Simulation summary

Formula	Symmetry	Theory	Result
calcium iridium cadmium carbide Ca2IrCdC	#123	r2SCAN meta-GGA	E_f -0.4 eV/atom
Ga3Cm(BO3)4	#155	r2SCAN meta-GGA	Bader partial charge averaged over Ga sites 2.09 e; average QTAIM charge on Cm 2.22 e; Bader partial charge averaged over B sites 2.43 e; Bader partial charge averaged over O sites -1.52 e
Si5Te6	#166	r2SCAN+D4	modulus of rigidity 23 GPa; E-modulus 58 GPa
Sr-Y-Ir compound SrY3Ir8	#160	r2SCAN meta-GGA	real part of the dielectric constant at a wavelength of 633 nm -13; dielectric loss factor ε″ at 633 nm wavelength 34